DFT results

r2SCAN+rVV10 gives non-crystalline SiC₁.₅₆₄ (ρ = 2.772 g/cm³) (remark: a learned potential made the glass) a Young's modulus of 286.541 GPa, an average bond length of 1.841 angstrom, an energy of formation of 0.356 eV/atom and a pressure of -5.305 GPa.